Simulation summary

Within r2SCAN meta-GGA, LaMg2Zn2In2 in R-3m is found to have a formation energy of -0.35 eV per atom.

Be2Sn2As3P in C2 was studied in r2SCAN meta-GGA (remark: signs depend on the cell's orientation), where its ions' part of the Pockels coefficient (r61) equals 0.02 pm/V, its ions' part of the Pockels coefficient (r43) equals -0.35 pm/V, its ions' part of the Pockels coefficient (r41) equals 0.13 pm/V, its ions' part of the Pockels coefficient (r32) equals -0.52 pm/V, its ions' part of the Pockels coefficient (r12) equals 0.37 pm/V and its ions' part of the Pockels coefficient (r52) equals -0.35 pm/V.